DFT results

Task: estimate the r2SCAN+rVV10 result for Hf$_{2}$SrN$_{3}$ (space group P$\bar{3}$m1, trigonal).
Answer: conventional cell volume 78.96 Å³ and number of formula units Z 1

Task: estimate the SevenNet-0 (machine-learned potential) result for B1 ScAs.
Answer: conventional cell volume (8 atoms) 165.8 Å³

Q: What does DFT (r2SCAN) give for AlCu$_{2}$Pt$_{5}$ (space group Pbam, orthorhombic)?
A: The cell volume (Z = 2) is 226.1 Å³.

Q: What does HSE06+D3 give for Ti$_{3}$Br$_{2}$Cl$_{4}$ (space group P3m1, trigonal)?
A: The unit cell volume (9 atoms) is 185.4 Å³.

Q: What does DFT-LDA give for ZnPt$_{2}$Y (space group P4/mmm, tetragonal)?
A: The cell volume (4 atoms) is 66.24 Å³.

Task: estimate the rev-vdW-DF2 result for C (space group R$\bar{3}$m, rhombohedral).
Answer: unit cell volume (hexagonal axes) 107.2 Å³ and number of atoms in the cell 12

Task: estimate the DFT (PBEsol) result for δ-Pd2Al3 (space group P-3m1).
Answer: cell volume (5 atoms) 78.90 Å³

Q: What does SevenNet-0 (machine-learned potential) give for orthorhombic-II ZrO$_{2}$?
A: The unit cell volume (Z = 4) is 126.8 Å³.